Calculated properties

formula	space group	system	functional	volume per atom [A^3/atom]
CdSe1−xTex (x = 0.5)	P63mc	random substitutional alloy	r²SCAN+rVV10	31.4
K2HfF6	P-62m	-	r2SCAN	13.5